Calculated properties

Crystal & Symmetry & System & Functional & Remark & Charge state stable across the entire band gap [e] \\
\hline
CuAu-I ordered InGaAs2 & No. 115 & Zn–Zn defect pair (Zn_Ga–Zn_Ga), ordered alloy & hybrid DFT (HSE06) & shallow levels aren't counted & -2 \\
anatase (titanium dioxide) & - & H–H defect pair (H_i–H_i) & hybrid DFT (HSE06) & shallow levels aren't counted & 2 \\